Computed values

TM run on Li3NbO4 (I4/mmm) finished: conventional cell volume (16 atoms) = 141.2 Å³
DFT (PBE) run on Ga1 N4 Sc2 Y1 (P2/m, monoclinic) finished: cell volume V = 96.66 Å³, number of formula units Z = 1
r2SCAN+rVV10 run on rock-salt SnSe finished: conventional cell volume = 214.4 Å³, number of atoms in the cell = 8
DFT (r2SCAN) run on O6 Ti1 V2 (P21/m, monoclinic) finished: unit-cell volume (18 atoms) = 177.1 Å³
DFT (r2SCAN) run on CsMgIrCl6 (P312) finished: unit cell volume = 271.3 Å³, number of formula units Z = 1
DFT (r2SCAN) run on Hf1 O8 Pt2 Zn2 (Pnnm, orthorhombic) finished: unit cell volume = 297.4 Å³, number of atoms in the cell = 26
DFT (PBEsol) run on Ni2PtMn (P4/mmm) finished: cell volume = 48.40 Å³, number of atoms in the cell = 4
DFT (LDA) run on Al2 Ca1 Zn2 (P4/nmm, tetragonal) finished: conventional cell volume (Z = 2) = 181.8 Å³
DFT (r2SCAN) run on Ge4 Ni2 Tl1 Y4 (C2/m, monoclinic) finished: unit cell volume = 440.7 Å³, number of formula units Z = 2
DFT (r2SCAN) run on Ag2 Al1 In1 S3 Se1 (P1, triclinic) finished: unit cell volume = 189.3 Å³, number of formula units Z = 1
hybrid DFT (HSE06) run on Al4 C1 O3 S1 (Cmc21, orthorhombic) finished: unit cell volume = 484.9 Å³, number of atoms in the cell = 36
DFT (PBE) run on rutile FeF2 (P42/mnm) finished: conventional cell volume = 74.96 Å³, number of atoms in the cell = 6
DFT (PBEsol) run on I2 Nb1 Se16 Ta3 (F222, orthorhombic) finished: unit cell volume = 2271 Å³, number of atoms in the cell = 88
DFT (r2SCAN) run on B3 Pd1 Sc1 (Cmcm, orthorhombic) finished: cell volume V (Z = 4) = 199.8 Å³
PET-OMat-S (machine-learned potential) run on Al1 In2 P3 (Imm2, orthorhombic) finished: unit-cell volume (Z = 2) = 292.2 Å³, volume per atom = 24.35 Å³
DFT (r2SCAN) run on MgTiIr4Zn2 (P4/mmm) finished: volume of the conventional unit cell (Z = 1) = 112.4 Å³
DFT (PBE) run on A15 V3Ga finished: unit cell volume = 109.5 Å³, number of formula units Z = 2, volume per atom = 13.69 Å³
DFT (LDA) run on Al1 Cu1 Hg2 Te4 (I-42m, tetragonal) finished: unit cell volume = 470.2 Å³, number of atoms in the cell = 16, volume per atom = 29.39 Å³
DFT (r2SCAN) run on Li1 O4 Sc1 Ti1 (Cm, monoclinic) finished: unit cell volume (Z = 2) = 151.8 Å³
DFT (PBEsol) run on Ti3NiCu2 (P-3m1) finished: cell volume V (Z = 1) = 82.02 Å³
DFT (r2SCAN) run on SiAl2C (R-3m) finished: conventional cell volume (hexagonal axes) = 170.1 Å³, number of formula units Z = 3
DFT (PBEsol) run on hexagonal MoP finished: volume of the unit cell = 28.25 Å³, number of formula units Z = 1
DFT (r2SCAN) run on Au4 In7 Sb1 (P-43m, cubic) finished: unit cell volume = 289.1 Å³, number of atoms in the cell = 12
PET-MAD-S 1.6 (machine-learned potential) run on Ag2 S2 Si1 Te2 Zn1 (C2, monoclinic) finished: unit cell volume (Z = 2) = 396.3 Å³